Simulation summary

According to PBEsol, Mg2SnO3 in P2/m, #10 has a cell volume V (12 atoms) of 144.7 Å³.
At the PET-OMat-S (machine-learned potential) level, Ag6SiWO8 in R3, #146 shows a unit cell volume (hexagonal axes) of 766.1 Å³ and a number of formula units Z of 3.
At the PBEsol level, AlB2-type WB2 in P6/mmm, #191 shows a conventional cell volume (Z = 1) of 26.08 Å³.
According to r2SCAN+rVV10, WSeTe in Cm, #8 has a volume of the conventional unit cell (12 atoms) of 278.4 Å³.
At the PBEsol level, Be4ZnCd3Se8 in P1, #1 shows a conventional cell volume of 337.8 Å³ and a number of formula units Z of 1.
According to LDA, Cd4MgS3Te2 in R3m, #160 has a unit-cell volume (hexagonal axes) of 824.0 Å³, a number of formula units Z of 3 and a volume per atom of 27.47 Å³.
According to r2SCAN+rVV10, Cs2Ho2PuS6 in C2/m has a volume of the conventional unit cell of 673.4 Å³, a number of formula units Z of 2 and a volume per atom of 30.61 Å³.
At the PBEsol level, TiBi4 in P4/mcc shows a cell volume (10 atoms) of 281.4 Å³.
According to r2SCAN+rVV10, NpSb2 in Cmce, #64 has a unit cell volume of 677.5 Å³ and a number of formula units Z of 8.
According to r2SCAN+rVV10, In5Se5Cl in P21/m, #11 has a cell volume (22 atoms) of 581.2 Å³.
At the PBEsol level, Cr3Co in Pm-3n shows a unit cell volume (8 atoms) of 87.29 Å³.
At the PBEsol level, EuPt5 in P6/mmm shows a volume of the unit cell (Z = 1) of 107.9 Å³.
According to r2SCAN, TaFeNiGa in I-4m2, #119 has a volume of the unit cell (8 atoms) of 105.0 Å³ and a volume per atom of 13.12 Å³.
According to PBE, Ge2VO6 in P42/mnm, #136 has a unit cell volume of 177.3 Å³, a number of formula units Z of 2 and a volume per atom of 9.850 Å³.
According to PBE, In2SeS in Pmn21, #31 has a volume of the unit cell of 219.2 Å³ and a number of atoms in the cell of 8.
At the PET-OMat-S (machine-learned potential) level, Rb2TiBr4Cl2 in I4/mmm, #139 shows a volume of the unit cell of 602.5 Å³ and a number of formula units Z of 2.
According to r2SCAN, MgAgZn in Imma, #74 has a unit cell volume (12 atoms) of 208.7 Å³.
According to r2SCAN, Al5N2P2Sb in R3m, #160 has a volume of the conventional unit cell (hexagonal axes) of 520.4 Å³ and a number of formula units Z of 3.
According to HSE06, MnAu4 in I4/m has a conventional cell volume (Z = 2) of 172.7 Å³ and a volume per atom of 17.27 Å³.
At the r2SCAN level, Ag6CrF12 in R-3 shows a unit-cell volume (hexagonal axes) of 816.8 Å³, a number of atoms in the cell of 57 and a volume per atom of 14.33 Å³.
At the PBEsol level, Hg2CrGe2 in Imm2, #44 shows a cell volume V of 212.6 Å³, a number of atoms in the cell of 10 and a volume per atom of 21.26 Å³.
At the r2SCAN+rVV10 level, Li3Zn in I4/mmm, #139 shows a volume of the conventional unit cell of 129.7 Å³, a number of atoms in the cell of 8 and a volume per atom of 16.21 Å³.
At the r2SCAN level, VNbC2 in R-3m, #166 shows a unit cell volume (hexagonal axes, 12 atoms) of 121.4 Å³.
At the PBE level, W4Ge3Si5 in Cm, #8 shows a cell volume of 344.1 Å³ and a number of formula units Z of 2.